{"formula": "Mn₅Rh", "sg": "P6̄2m", "xc": "HSE", "unit-cell volume [Å³]": 64.23, "number of formula units Z": 1}
{"formula": "BCr₂", "sg": "I4/mcm", "xc": "optB88-vdW", "cell volume [Å³]": 112.3, "number of atoms in the cell": 12}
{"formula": "AlRbS₂", "sg": "C2/c", "xc": "r2SCAN+rVV10", "cell volume V (Z = 4) [Å³]": 440.8, "volume per atom [Å³]": 27.55}
{"formula": "HfS₃Sr", "sg": "P4mm", "xc": "PET-OMAD-S+D3(BJ) (machine-learned potential)", "volume of the conventional unit cell [Å³]": 116.9, "number of atoms in the cell": 5}
{"formula": "NiPtSi₄", "sg": "P2₁2₁2", "xc": "GGA-PBEsol", "cell volume V [Å³]": 175.4, "number of atoms in the cell": 12, "volume per atom [Å³]": 14.62}
{"formula": "Mg₂S₄SeZn₃", "sg": "R3m", "xc": "GGA-PBE", "unit-cell volume (hexagonal axes) [Å³]": 660.2, "number of formula units Z": 3}
{"formula": "CGeSn₂", "sg": "P3m1", "xc": "MACE-MPA-0 (machine-learned potential)", "volume of the conventional unit cell (8 atoms) [Å³]": 177.4}
{"formula": "Ga₆In₆S₂Se₉Te", "sg": "P31m", "xc": "PBE+D3(BJ)", "unit cell volume (Z = 1) [Å³]": 650.9}
{"formula": "Hf₃NZn", "sg": "Pm3̄m", "xc": "GGA-PBEsol", "cell volume [Å³]": 81.97, "number of atoms in the cell": 5}
{"formula": "α-quartz SiO2", "sg": "P3221", "xc": "BKS (force field)", "conventional cell volume (Z = 3) [Å³]": 114.5}
{"formula": "CrTa₄W", "sg": "P4/mmm", "xc": "r²SCAN", "volume of the conventional unit cell [Å³]": 99.24, "number of formula units Z": 1, "volume per atom [Å³]": 16.54}
{"formula": "GaNiZn", "sg": "Amm2", "xc": "r²SCAN", "unit-cell volume (Z = 4) [Å³]": 177.0}
{"formula": "BaHfO₆SrTi", "sg": "Pmmm", "xc": "PET-MAD-S 1.6+D3(BJ) (machine-learned potential)", "unit cell volume [Å³]": 131.8, "number of formula units Z": 1}
{"formula": "AgAl₅Ti₄", "sg": "P4/mmm", "xc": "r²SCAN", "volume of the unit cell [Å³]": 160.8, "number of atoms in the cell": 10}
{"formula": "Ni₂PdTa", "sg": "Pmmn", "xc": "PET-OMat-S (machine-learned potential)", "conventional cell volume [Å³]": 107.4, "number of formula units Z": 2}
{"formula": "Al₅As₄Sb", "sg": "I4̄m2", "xc": "r²SCAN", "volume of the unit cell [Å³]": 482.2, "number of formula units Z": 2}